Computed values

compound, space group, case, method, remark, result
AuCuSe4, P21/m, -, r²SCAN, -, E_f -0.12 eV per atom
GaNiSr2Zn6, R-3m, -, r²SCAN, -, "number of electrons in occupied 4p states per Ga atom 3.7; gallium 4p band centre (filled states only, Fermi level at zero) -2.76 eV"
Al4AsP3, Amm2, -, GFN1-xTB (tight binding), -, lowest optical-branch frequency at the BZ center (negative for an imaginary mode) 68.91 cm⁻¹
ordered Cd0.5Zn0.5Te, I-42d, -, G0W0 with spin-orbit coupling, -, calculated band-gap energy 1.83 eV
Co2Fe15Nd2, R-3m, -, "r2SCAN+DMFT at 600 K with a fixed double counting, paramagnetic", 4f levels left out; 4f moments left out, "energy gap from paramagnetic DMFT 0.0 eV; maximum DMFT instantaneous local moment √⟨m_z²⟩ 2.29 Bohr magnetons; maximum persistent local moment μ_loc (one Cartesian component, paramagnetic DMFT) 1.58 Bohr magnetons"
Sc2Se2Te, Immm, -0.5% biaxial strain in the (001) plane, GGA-PBEsol, -, V/N 25.6 Å^3/atom
BaHfLa3O12ScY2, P-1, -, r²SCAN, -, bulk modulus B 154 GPa
CF/WSi2N4 van der Waals heterostructure, -, -, r2SCAN+rVV10 with HSE06 band edges, -, ΔE_c (CF relative to WSi2N4) -1.20 eV